DFT results

When WNi2Al in Fm-3m, No. 225 is calculated with PBE, the unit-cell volume is 205.8 Å³ and the number of atoms in the cell is 16.
We ran r2SCAN on HfPd2 in Fddd and found that its unit cell volume is 400.7 Å³, its number of atoms in the cell is 24 and its volume per atom is 16.70 Å³.
We ran HSE06+D3 on monoclinic copper germanium sulphide and found that its cell volume V (Z = 4) is 427.9 Å³ and its volume per atom is 17.83 Å³.
We ran PBE on Na2Ca8Pb3Bi2 in I4/mmm, No. 139 and found that its conventional cell volume is 1119 Å³ and its number of atoms in the cell is 30.
When Ba24Zr3TcO31F in P4mm, No. 99 is calculated with r2SCAN, the volume of the conventional unit cell is 1250 Å³ and the number of formula units Z is 1.
When Ba2MoSnAs4 in Pnnm, No. 58 is calculated with r2SCAN, the cell volume V (Z = 4) is 1043 Å³.
We ran r2SCAN on MoNb2CN2 in P-6m2, No. 187 and found that its volume of the unit cell is 64.79 Å³ and its number of formula units Z is 1.
We ran LDA on cubic lead(II) titanate and found that its unit-cell volume (5 atoms) is 58.57 Å³ and its volume per atom is 11.71 Å³.
When AgLi3O8 in Amm2, No. 38 is calculated with PBE+D3(BJ), the unit cell volume (24 atoms) is 269.9 Å³.
When MgZrRu2 in Fm-3m is calculated with r2SCAN+rVV10, the cell volume is 253.6 Å³ and the number of atoms in the cell is 16.
When Ta3MoC4 in Pm-3m, No. 221 is calculated with r2SCAN, the conventional cell volume is 87.77 Å³, the number of formula units Z is 1 and the volume per atom is 10.97 Å³.
We ran PBEsol on SnHg4SeTe4 in R3m and found that its volume of the unit cell (hexagonal axes, 30 atoms) is 808.1 Å³ and its volume per atom is 26.94 Å³.
We ran PBE on HfSnSe4 in R-3m, No. 166 and found that its volume of the conventional unit cell (hexagonal axes, 18 atoms) is 457.1 Å³.
We ran r2SCAN on SrLiSn in P-6m2 and found that its volume of the conventional unit cell (Z = 1) is 85.73 Å³.
When Fe17Ni12 in I-43m, No. 217 is calculated with r2SCAN, the unit-cell volume is 667.0 Å³ and the number of atoms in the cell is 58.
We ran r2SCAN+D3(BJ) on C5Bi4 in R3c, No. 161 and found that its unit cell volume (hexagonal axes, 54 atoms) is 998.4 Å³.
We ran r2SCAN on monoclinic nickel diphosphide in C2/c, No. 15 and found that its cell volume (12 atoms) is 176.3 Å³.
We ran r2SCAN on Ca2SrP2O8 in R-3m, No. 166 and found that its cell volume V (hexagonal axes) is 460.5 Å³ and its number of atoms in the cell is 39.
When FeNi6Sb in P4/mmm is calculated with PBEsol, the cell volume V (8 atoms) is 92.40 Å³ and the volume per atom is 11.55 Å³.
When RuCo4Ni2 in Cm is calculated with PET-OMat-S (machine-learned potential), the unit cell volume (14 atoms) is 158.6 Å³.
We ran r2SCAN+D3(BJ) on ScBi2SbSe2Te4 in Pm and found that its volume of the unit cell (Z = 1) is 315.4 Å³ and its volume per atom is 31.54 Å³.
We ran LDA on ZrV4W in F-43m, No. 216 and found that its unit-cell volume is 347.1 Å³ and its number of atoms in the cell is 24.
When In4GaP4Bi in R3m is calculated with r2SCAN, the conventional cell volume (hexagonal axes, Z = 3) is 805.5 Å³.
We ran r2SCAN on BaLaPd2P2 in P-3m1 and found that its unit cell volume is 136.6 Å³, its number of atoms in the cell is 6 and its volume per atom is 22.77 Å³.